DFT results

According to PBEsol + spin-orbit coupling, TiIrGa (P-62m) has an electron–phonon coupling constant λ of 0.20, a share of the total EPC constant due to the three lowest-frequency phonon branches of 23 %, a critical temperature for superconductivity of 0.00 K, a Tc (anisotropic) of 0.00 K, an electronic specific heat coefficient γ including electron-phonon enhancement of 2.5 mJ/(K² mol of formula units) and an electronic density of states N(EF) for both spin directions of 0.29 per eV per atom. At the PBEsol + spin-orbit coupling level, PdTeI (P42/mmc) shows an electron–phonon coupling constant λ of 0.47, a share of the total EPC constant due to the three lowest-frequency phonon branches of 11 %, a critical temperature for superconductivity of 0.41 K, a Tc (anisotropic) of 0.45 K, a superconducting transition temperature from the McMillan formula of 0.48 K and an Allen–Dynes Tc of 0.49 K. According to PBEsol + spin-orbit coupling, half-Heusler MgCuBi has an electron–phonon coupling constant λ of 0.18, a share of the total EPC constant due to the three lowest-frequency phonon branches of 66 %, a critical temperature for superconductivity of 0.00 K, a Tc (anisotropic) of 0.00 K, an electronic specific heat coefficient γ including electron-phonon enhancement of 1.4 mJ/(K² mol of formula units) and an electronic density of states N(EF) for both spin directions of 0.17 per eV per atom. At the r²SCAN level, YRuSi (Pnma) shows an electron–phonon coupling constant λ of 0.56, a share of the total EPC constant due to the three lowest-frequency phonon branches of 17 %, a critical temperature for superconductivity of 2.2 K, a Tc (anisotropic) of 2.4 K, a superconducting transition temperature from the McMillan formula of 2.5 K and an Allen–Dynes Tc of 2.6 K. At the r²SCAN level, Mg2Ga (P-62c) shows an electron–phonon coupling constant λ of 0.46, a share of the total EPC constant due to the three lowest-frequency phonon branches of 29 %, a critical temperature for superconductivity of 0.49 K, a Tc (anisotropic) of 0.68 K, a superconducting transition temperature from the McMillan formula of 0.63 K and an Allen–Dynes Tc of 0.64 K. According to r²SCAN, C14 Laves phase CsNa2 (P63/mmc) has an electron–phonon coupling constant λ of 0.23, a share of the total EPC constant due to the three lowest-frequency phonon branches of 17 %, a critical temperature for superconductivity of 0.00 K, a Tc (anisotropic) of 0.00 K, an electronic specific heat coefficient γ including electron-phonon enhancement of 4.8 mJ/(K² mol of formula units) and an electronic density of states N(EF) for both spin directions of 0.56 per eV per atom. According to r²SCAN, Au4Al (P213) has an electron–phonon coupling constant λ of 0.64, a share of the total EPC constant due to the three lowest-frequency phonon branches of 14 %, a critical temperature for superconductivity of 1.4 K, a Tc (anisotropic) of 1.5 K, a superconducting transition temperature from the McMillan formula of 1.7 K and an Allen–Dynes Tc of 1.7 K. Experiment gives it a superconducting temperature of 0.7 K. According to r²SCAN, Nb3S4 (P63/m) has an electron–phonon coupling constant λ of 0.79, a share of the total EPC constant due to the three lowest-frequency phonon branches of 24 %, a critical temperature for superconductivity of 7.4 K, a Tc (anisotropic) of 8.6 K, a superconducting transition temperature from the McMillan formula of 8.0 K and an Allen–Dynes Tc of 8.3 K. Experimentally, it has a superconducting temperature of 4 K (single crystal). At the r²SCAN level, Ca2SnGe2 (P4/mbm) shows an electron–phonon coupling constant λ of 0.56, a share of the total EPC constant due to the three lowest-frequency phonon branches of 19 %, a critical temperature for superconductivity of 1.5 K, a Tc (anisotropic) of 1.6 K, a superconducting transition temperature from the McMillan formula of 1.7 K and an Allen–Dynes Tc of 1.7 K. According to r²SCAN, Y2B3C2 (Cmmm) has an electron–phonon coupling constant λ of 0.53, a share of the total EPC constant due to the three lowest-frequency phonon branches of 16 %, a critical temperature for superconductivity of 3.7 K, a Tc (anisotropic) of 4.3 K, a superconducting transition temperature from the McMillan formula of 4.3 K and an Allen–Dynes Tc of 4.4 K. At the r²SCAN level, Li2Sm2Ge3 (Cmcm) shows an electron–phonon coupling constant λ of 0.26, a share of the total EPC constant due to the three lowest-frequency phonon branches of 10 %, a Tc (superconducting, no 4f moments) of 0.00 K, a superconducting critical temperature Tc in anisotropic theory with 4f magnetism ignored of 0.00 K, an electronic specific heat coefficient γ including electron-phonon enhancement of 3.9 mJ/(K² mol of formula units) and an electronic density of states N(EF) for both spin directions of 0.19 per eV per atom. At the r²SCAN level, Sr2PdAuAs2 (P-6m2) shows an electron–phonon coupling constant λ of 0.24, a share of the total EPC constant due to the three lowest-frequency phonon branches of 26 %, a critical temperature for superconductivity of 0.00 K, a Tc (anisotropic) of 0.00 K, an electronic specific heat coefficient γ including electron-phonon enhancement of 3.3 mJ/(K² mol of formula units) and an electronic density of states N(EF) for both spin directions of 0.19 per eV per atom. At the r²SCAN level, LaNi (Cmcm) shows an electron–phonon coupling constant λ of 0.74, a share of the total EPC constant due to the three lowest-frequency phonon branches of 49 %, a critical temperature for superconductivity of 2.6 K, a Tc (anisotropic) of 2.7 K, a superconducting transition temperature from the McMillan formula of 2.8 K and an Allen–Dynes Tc of 2.9 K.